First-principles data

We ran r²SCAN on Ti2CoRhAs2 [Pm] and found that its average Bader volume of Ti is 10.2 Å³, its average Bader volume of Co is 13.8 Å³, its average Bader volume of Rh is 18.8 Å³ and its average Bader volume of As is 20.2 Å³. When CuIrF6 [C2/c] is calculated with r2SCAN+U, the average Bader volume of Cu is 8.9 Å³, the average Bader volume of Ir is 11.9 Å³ and the average Bader volume of F is 12.7 Å³.